## scandium aluminate (ScAlO$_{3}$) (Pm$\bar{3}$m)
TASK results
theoretical E$_{g}$: 2.2 eV